First-principles data

Crystal, Symmetry, Method, Result
Zn2ZrO4, P4322, hybrid DFT (HSE06), unit-cell volume 332.4 Å³; number of formula units Z 4
AgCu2PSe4, I-42m, DFT (r2SCAN), unit-cell volume (16 atoms) 348.1 Å³
EuPd5, P6/mmm, DFT-PBEsol, unit-cell volume 106.0 Å³; number of formula units Z 1; volume per atom 17.67 Å³
Ba3H4S5, P-3m1, HSE06+D3, unit-cell volume 303.8 Å³; number of formula units Z 1
Cd4HgTe5, R3m, PBEsol0+SOC, unit-cell volume (hexagonal axes) 1014 Å³; number of formula units Z 3
Hf2WSi2, P4/mbm, DFT (r2SCAN), unit-cell volume (Z = 2) 165.1 Å³
TlInSe2O6F2, Pm, DFT-PBEsol, unit-cell volume 186.2 Å³; number of formula units Z 1
Bi4Se7S, Cm, HSE06+D3, unit-cell volume 659.7 Å³; number of atoms in the cell 24
Hg2Cd2SeTe3, Fmm2, optPBE-vdW, unit-cell volume 1133 Å³; number of atoms in the cell 32
Rb3TaO4, Cmc21, r2SCAN+rVV10, unit-cell volume 2815 Å³; number of atoms in the cell 128
HfTi2N3, C2/c, PET-OMat-S (machine-learned potential), unit-cell volume (Z = 4) 249.4 Å³
Rb2CO2(C2O4), P2/m, DFT (r2SCAN), unit-cell volume 188.9 Å³; number of atoms in the cell 11
monoclinic LaS2, -, DFT (r2SCAN), unit-cell volume (Z = 4) 280.4 Å³; volume per atom 23.37 Å³
Mg4CuAg, P4/mmm, DFT-PBEsol, unit-cell volume (Z = 1) 109.2 Å³
Cs2RbCoO6, Fm-3m, PET-OMat-S (machine-learned potential), unit-cell volume (40 atoms) 797.8 Å³
BiO2, I4_1/amd, r2SCAN+rVV10, unit-cell volume (12 atoms) 209.5 Å³; volume per atom 17.46 Å³